Q: What does r2SCAN+rVV10 give for BaFe4O7 in P63/m (remark: not the ground state)?
A: The formation energy from the elements is -1.87 eV atom⁻¹.

Q: What does PET-OMAD-S (machine-learned potential) give for Al7P6Sb in Cm?
A: The formation energy from the elements is -0.48 eV atom⁻¹.

Q: What does r2SCAN+rVV10 give for AgSrTe2 in I4/mmm?
A: The formation energy from the elements is -0.99 eV atom⁻¹.

Q: What does PBE give for NbS2Cl2 in C2/m (remark: it relaxed far from the starting structure)?
A: The formation energy from the elements is -1.06 eV atom⁻¹.

Q: What does r2SCAN give for Cs3(B12H12)At in R-3m?
A: The formation energy from the elements is -0.51 eV atom⁻¹.

Q: What does SG4 give for AlIn5As4Sb2 in P3m1?
A: The formation energy from the elements is -0.09 eV atom⁻¹.

Q: What does SevenNet-0 (machine-learned potential) give for KInO2 in P63/mmc?
A: The formation energy from the elements is -1.61 eV atom⁻¹.

Q: What does r2SCAN+U give for V3O2F5 in Immm?
A: The formation energy from the elements is -2.87 eV atom⁻¹.

Q: What does PBEsol+D3 give for In4N3P in Cm (remark: doubtful: it includes the strain energy of another functional's geometry)?
A: The formation energy from the elements is -0.11 eV atom⁻¹.

Task: estimate the rev-vdW-DF2 result for Sn2Bi2Te3Se3 in P-1 (2 + 2 superlattice).
Answer: formation energy from the elements -0.28 eV atom⁻¹

Task: estimate the HSE06 result for Sn4MoNb in I4/mcm.
Answer: formation energy from the elements 0.00 eV atom⁻¹

Q: What does LDA give for GeSi7C8 in R3m?
A: The formation energy from the elements is -0.19 eV atom⁻¹.